DFT results

When In4AlP4Sb in Imm2 ((001) biaxial strain, ε = +3%) is calculated with DFT-r2SCAN, the longest Al–neighbour distance in the first coordination sphere is 2.455 Å and the out-of-plane strain normal to (001) is -3.381 %.